DFT results

When YbTiF<sub>6</sub> [No. 2] is calculated with r2SCAN+U, the magnetic moment is 0.0 μB per atom.
We ran r²SCAN on MoIr [No. 187] and found that its magnetic moment is 0.0 μB per atom.
When Rb<sub>2</sub>Pt<sub>3</sub>SnTe<sub>6</sub> [No. 166] is calculated with vdW-DF-cx, the magnetic moment is 0.0 μB per atom.
We ran BEEF-vdW on monoclinic CuO [No. 15] and found that its magnetic moment is 0.0 μB per atom.